{"compound": "LaTaNbRu2", "space_group": "I-4m2", "method": "DFT-r2SCAN", "spectral position of the reflectivity minimum [nm]": 490, "reflectivity at the dip wavelength [%]": 50}